Simulation summary

According to r²SCAN+rVV10 shifted to the HSE06 gap, C$_2$H$_3$ClCuN (space group Pnma) has a refractive index in the long-wavelength limit of 1.80, an electronic part of the relative permittivity (ε$_{el}$) of 3.23, a n at 589 nm of 1.84, a birefringence in the long-wavelength limit of 0.324, a Δn at 589 nm of 0.365 and a V$_d$ of 27. At the r²SCAN+U level, Co$_2$MnFe$_3$P$_6$O$_{24}$ (space group R3) shows a site-projected magnetic moment of Mn of 2.52 μ_B.